Calculations on YCu2Ge2 (No. 139) with AM05 yield a unit cell volume (Z = 2) of 163.8 Å³.